Simulation summary

Calculations on orthorhombic Nb1 Ta6 Ti1 (Amm2) with DFT (r2SCAN) (remark: metallic, and in good metals electrons carry most of the heat) yield a bulk over shear modulus of 3.25, a longitudinal sound speed of 4.21 km/s, a transverse sound speed of 1.97 km/s, a mean sound speed of 2.21 km/s, a Debye temperature of 252 K and a minimum lattice thermal conductivity of 0.66 W/(m K). Calculations on trigonal Ba3 Mn1 O6 Sb2 (P3̄m1) with r²SCAN+U (remark: metallic, and in good metals electrons carry most of the heat) yield a bulk over shear modulus of 1.63, a longitudinal sound speed of 4.69 km/s, a transverse sound speed of 2.72 km/s, a mean sound speed of 3.02 km/s, a Debye temperature of 346 K and a minimum lattice thermal conductivity of 0.83 W/(m K). With DFT (r2SCAN), we obtain for monoclinic Cu1 F4 Na2 (P2₁/c) a bulk over shear modulus of 2.03, a longitudinal sound speed of 4.94 km/s, a transverse sound speed of 2.69 km/s, a mean sound speed of 3.00 km/s, a Debye temperature of 390 K and a minimum lattice thermal conductivity of 1.1 W/(m K). With r²SCAN+rVV10, we obtain for monoclinic C₁₇H₁₈O₂ (P2₁) a bulk over shear modulus of 3.56, a longitudinal sound speed of 3.63 km/s, a transverse sound speed of 1.64 km/s, a mean sound speed of 1.85 km/s, a Debye temperature of 265 K and a minimum lattice thermal conductivity of 0.89 W/(m K). Calculations on tetragonal Ca2 Rh1 Sn8 (P4/mmm) with DFT (r2SCAN) (remark: metallic, and in good metals electrons carry most of the heat) yield a bulk over shear modulus of 2.24, a longitudinal sound speed of 3.74 km/s, a transverse sound speed of 1.98 km/s, a mean sound speed of 2.21 km/s, a Debye temperature of 225 K and a minimum lattice thermal conductivity of 0.50 W/(m K). With DFT (r2SCAN), we obtain for hexagonal Al1 Cu1 Mg3 Y3 Zn1 (P6̄) (remark: metallic, and in good metals electrons carry most of the heat) a bulk over shear modulus of 1.91, a longitudinal sound speed of 5.06 km/s, a transverse sound speed of 2.81 km/s, a mean sound speed of 3.13 km/s, a Debye temperature of 330 K and a minimum lattice thermal conductivity of 0.74 W/(m K). With DFT (r2SCAN), we obtain for monoclinic Pt6 Sb1 Si1 Sr2 (C2/m) (remark: metallic, and in good metals electrons carry most of the heat) a bulk over shear modulus of 2.77, a longitudinal sound speed of 3.68 km/s, a transverse sound speed of 1.82 km/s, a mean sound speed of 2.04 km/s, a Debye temperature of 218 K and a minimum lattice thermal conductivity of 0.52 W/(m K). Calculations on CaMg(SO4)2 (P-3m1) with DFT (r2SCAN) yield a bulk over shear modulus of 1.98, a longitudinal sound speed of 6.92 km/s, a transverse sound speed of 3.80 km/s, a mean sound speed of 4.24 km/s, a Debye temperature of 545 K and a minimum lattice thermal conductivity of 1.5 W/(m K).